PBE+D3(BJ) predicts that monoclinic Cu1 I1 Te2 [P21/c] has a volume of the unit cell (16 atoms) of 471.6 Å³. DFT (r2SCAN) predicts that BeTeO4 [C2221] has a volume of the unit cell (Z = 4) of 335.0 Å³. r²SCAN+rVV10 predicts that tetragonal Be2 Mn1 P2 [P42/nmc] has a volume of the unit cell of 150.9 Å³ and a number of formula units Z of 2. DFT (PBEsol) gives tetragonal Y1 Zn2 Zr1 [P4/mmm] a volume of the unit cell (Z = 1) of 78.66 Å³.